First-principles data

r2SCAN+rVV10 gives a bilayer with MoSSe on top of PtTeS a binding energy of 16.8 meV/Å² and a spacing of 3.34 Å. HSE06 + spin-orbit coupling gives positive charge carriers (holes) in ZnCd4O5 in I4, tetragonal a Seebeck coefficient at 300 K (doping 1e+18 per cm³) of 728 μV/K, a Seebeck coefficient at 300 K (doping 1e+19 per cm³) of 531 μV/K, a Seebeck coefficient at 300 K (doping 1e+20 per cm³) of 338 μV/K and a Seebeck coefficient at 300 K (doping 1e+21 per cm³) of 173 μV/K.